- RbCa(CO3)F [P-62m, hexagonal]: r2SCAN B/G ratio 2.15, longitudinal sound velocity 5.32 km s⁻¹, shear-wave speed cs 2.85 km s⁻¹, average sound speed v_avg 3.18 km s⁻¹, Debye temp. 381 K, minimum phonon thermal conductivity 0.99 W/(m K)
- ordered BaHf0.5Zr0.5S3 [Fm-3m, cubic]: HSE06 + SOC undoped Seebeck coefficient at 600 K -554 μV/K, undoped Seebeck coefficient at 900 K -376 μV/K
- MgAs2 (magnesium arsenide) [I4122, tetragonal], oxygen-on-arsenic substitution: r²SCAN with HSE06 band edges (+/0) donor level above the valence band 0.44 eV, donor ionization energy (+/0) 1.05 eV, acceptor ionization energy (0/−) 0.72 eV, (0/−) acceptor level below the conduction band 0.77 eV
- Li2MnNpCl8 (lithium manganese neptunium chloride) [P2/m, monoclinic]: r²SCAN+U average volume per atom 24.3 A^3/atom
- VSn3Se8 (vanadium tin selenide) [P-3m1, trigonal], -2.25% biaxial strain in (0001), no Poisson relaxation: LDA electronic density of states near the Fermi level (within about 0.4 eV) 0.335 states/eV per atom, DOS spin polarization near EF 55.79 %, largest local magnetic moment (spin contribution) 1.377 μB
- Hf2TiTaN (hafnium titanium tantalum nitride) [P4/mmm, tetragonal], neutral vacant hafnium site, vs. pure elements, 40 atoms/cell: PBEsol defect formation energy 4.21 eV
- La3Co2In4 [P-6]: r2SCAN (remark: metallic, and in good metals electrons carry most of the heat) B/G ratio 2.02, longitudinal sound velocity 3.72 km s⁻¹, shear-wave speed cs 2.03 km s⁻¹, average sound speed v_avg 2.27 km s⁻¹, Debye temp. 232 K, minimum phonon thermal conductivity 0.51 W/(m K)
- Ni3PtSe8 (nickel platinum selenide) [R-3m, rhombohedral]: r²SCAN+rVV10 monolayer IP 5.38 eV, E_vac − E_CBM (monolayer) 5.02 eV, monolayer thickness between outermost atomic centers 2.57 Å, layer strain upon isolation from the bulk -0.5 %, bulk interlayer spacing 5.52 Å, shortest interlayer contact distance d_min 3.56 Å
- Sr2GdBiO6 (strontium gadolinium bismuth oxide) [P21/c, monoclinic]: r2SCAN first-neighbor distance r(Bi–O) 2.11 Å, first-neighbor distance r(Gd–O) 2.27 Å, first-neighbor distance r(Sr–O) 2.51 Å
- Y3MoO6 (yttrium molybdenum oxide) [R-3, rhombohedral], at 300 kelvin: r²SCAN+U frequency below which phonons contribute 50% of κL in 100 nm grains 92 1/cm, frequency below which phonons contribute 90% of κL in 100 nm grains 207 1/cm
- Nb-Co-Zn compound NbCoZn2 [F-43m, cubic]: r2SCAN G 53.9 GPa, E-modulus 145 GPa, Poisson coefficient 0.34, density ρ 8.60 g/cm³, modulus of hydrostatic compression 152 GPa, universal anisotropy index (5G_V/GR + KV/KR − 6) 2.3
- Ti3V4Mo2 [C2/m]: r2SCAN Vzz(Mo) -2.54 ×10²¹ V/m², Mo-site field-gradient asymmetry parameter 0.91, abs(CQ) for Mo 1.35 MHz, highest Mo NQR frequency 0.362 MHz
- Ca-Pt-Al compound CaPtAl [Pnma, orthorhombic]: r2SCAN formation energy per atom -1.03 eV atom⁻¹
- Ag3PSe4 [Pmn21, orthorhombic]: HSE03 computed bandgap 1.25 eV
- silicon(100) [Fd-3m] covered by rhodium monotelluride (10-10) [P63/mmc]: r²SCAN+rVV10 shortest interatomic distance across the interface 2.35 Å
- SrAu2GeSe4 [I222, orthorhombic]: r²SCAN+rVV10 first-neighbor distance r(Ge–Se) 2.39 Å, first-neighbor distance r(Au–Se) 2.44 Å, first-neighbor distance r(Sr–Se) 3.16 Å